DFT results

According to DFT-r2SCAN, YMg8Ag4 (I4/mmm) has a reflectance (450 nm) of 62 %, a reflectance (550 nm) of 60 %, a reflectance (633 nm) of 67 % and a reflectance (650 nm) of 68 %.
According to DFT-r2SCAN, hexagonal HoInRh (P-62m) has a reflectance (450 nm) of 53 %, a reflectance (550 nm) of 46 %, a reflectance (633 nm) of 47 % and a reflectance (650 nm) of 48 %.
At the DFT-r2SCAN level, V5SiB2 (I4/mcm) shows a reflectance (450 nm) of 51 %, a reflectance (550 nm) of 50 %, a reflectance (633 nm) of 54 % and a reflectance (650 nm) of 54 %.
At the r2SCAN+rVV10 level, NiAuBi4 (C2/c) shows a reflectance (450 nm) of 64 %, a reflectance (550 nm) of 62 %, a reflectance (633 nm) of 63 % and a reflectance (650 nm) of 64 %.